Computed values

[HISS] monoclinic W5Al in C2/m, #12: unit cell volume (Z = 2) = 186.5 Å³
[PET-OMat-S (machine-learned potential)] CrFeIr2 in I-4m2: unit cell volume = 102.6 Å³, number of formula units Z = 2, volume per atom = 12.82 Å³
[DFT-PBEsol] tetragonal Sc8TeSe3 in I4mm, #107: unit cell volume = 534.0 Å³, number of formula units Z = 2
[DFT-r2SCAN] tetragonal LaFeNiGe2 in I-4m2, #119: unit cell volume = 178.0 Å³, number of atoms in the cell = 10
[r2SCANh] monoclinic Ba6SbB3S12 in P2_1/c, #14: unit cell volume (Z = 4) = 2289 Å³
[LAK] Si in Ia-3: unit cell volume (16 atoms) = 298.9 Å³, volume per atom = 18.68 Å³
[HSEsol] rhombohedral Cs3Sb7 in R3, #146: unit cell volume (hexagonal axes) = 1493 Å³, number of atoms in the cell = 30, volume per atom = 49.76 Å³
[DFT-r2SCAN] TaMn6Pd in Amm2: unit cell volume (16 atoms) = 237.6 Å³
[DFT-PBE] orthorhombic KCuMn2S3 in Fmmm, #69: unit cell volume (56 atoms) = 1236 Å³
[PET-OMAD-S (machine-learned potential)] rhombohedral In5AlP6 in R3, #146: unit cell volume (hexagonal axes) = 881.7 Å³, number of formula units Z = 3
[DFT-PBEsol] monoclinic Be2Cd2Se3Te in Pm, #6: unit cell volume = 187.6 Å³, number of atoms in the cell = 8
[vdW-DF-cx] tetragonal LuAg2 in I4/mmm, #139: unit cell volume (Z = 2) = 117.5 Å³
[DFT-r2SCAN] hexagonal Ru3IrB4 in P-6m2, #187: unit cell volume (Z = 1) = 81.44 Å³, volume per atom = 10.18 Å³
[DFT-PBEsol] orthorhombic TiNbNi in Fmmm, #69: unit cell volume (24 atoms) = 353.8 Å³
[PET-OMAD-S (machine-learned potential)] tetragonal Cd2HgZnSe4 in P-4m2, #115: unit cell volume = 214.1 Å³, number of atoms in the cell = 8, volume per atom = 26.76 Å³
[SCAN+rVV10] monoclinic InAl2GaAs2Sb2 in Cm, #8: unit cell volume = 430.7 Å³, number of formula units Z = 2
[AM05] hexagonal AgZnSn in P6_3mc, #186: unit cell volume (6 atoms) = 135.5 Å³, volume per atom = 22.58 Å³
[PET-OMat-S+D3(BJ) (machine-learned potential)] trigonal MgCdZn2Se4 in P3m1, #156: unit cell volume = 199.5 Å³, number of formula units Z = 1
[DFT-r2SCAN] tetragonal VMoNi12In2 in I4/mmm, #139: unit cell volume = 381.5 Å³, number of atoms in the cell = 32
[rVV10] monoclinic molybdenum triiodide in C2/m, #12: unit cell volume (Z = 4) = 550.1 Å³
[BEEF-vdW] hexagonal Mg2HfZn6 in P6/mmm, #191: unit cell volume = 155.7 Å³, number of atoms in the cell = 9
[DFT-PBEsol] orthorhombic ScCoSi in Pnma, #62: unit cell volume = 169.8 Å³, number of atoms in the cell = 12
[PET-OMat-S (machine-learned potential)] tetragonal HgSc2Se4 in P-42m, #111: unit cell volume (Z = 1) = 213.9 Å³
[DFT-PBEsol] trigonal GaIn2N3 in P3m1, #156: unit cell volume (12 atoms) = 169.2 Å³
[DFT-r2SCAN] orthorhombic NbMoC in Fdd2, #43: unit cell volume = 630.7 Å³, number of formula units Z = 16
[DFT-PBE] rhombohedral MnPd in R-3m, #166 (remark: not the ground state): unit cell volume (hexagonal axes) = 91.30 Å³, number of formula units Z = 3
[DFT-PBEsol] cubic HgSe2 in Pa-3, #205 (remark: doubtful): unit cell volume (Z = 4) = 301.4 Å³
[DFT-PBEsol] CaGaSiH in P3m1: unit cell volume (Z = 1) = 65.76 Å³, volume per atom = 16.44 Å³
[DFT-r2SCAN] trigonal Sr5Ta4O15 in P-3m1, #164: unit cell volume (Z = 1) = 320.2 Å³
[DFT-PBEsol] monoclinic yttrium tantalate in P2_1, #4: unit cell volume = 140.7 Å³, number of formula units Z = 2
[DFT-PBEsol] In3GaP4 in P-43m: unit cell volume = 191.8 Å³, number of formula units Z = 1, volume per atom = 23.98 Å³
[DFT-r2SCAN] HgGa4P4Se in R3m: unit cell volume (hexagonal axes) = 650.4 Å³, number of atoms in the cell = 30, volume per atom = 21.68 Å³